First-principles data

* SiMgTiON glass (20.5 at.% Si, 16.4 at.% Mg, 4.1 at.% Ti, 46.1 at.% O and 13 at.% N): r2SCAN (remark: a learned potential made the glass) formation energy -2.508 eV/atom
* Se-Si-S-Ga glass (16 at.% Si, 14.1 at.% S and 10 at.% Ga, balance Se): r²SCAN+D3 (remark: a learned potential made the glass) formation energy -0.339 eV/atom
* silicon lanthanum oxide glass (La/(Si+La) = 0.48): r2SCAN (remark: a learned potential made the glass) formation energy -3.348 eV/atom
* aluminum silicon lanthanum oxide glass (Si/(Al+Si+La) = 0.34, La/(Al+Si+La) = 0.07): r2SCAN (remark: a learned potential made the glass) formation energy -3.091 eV/atom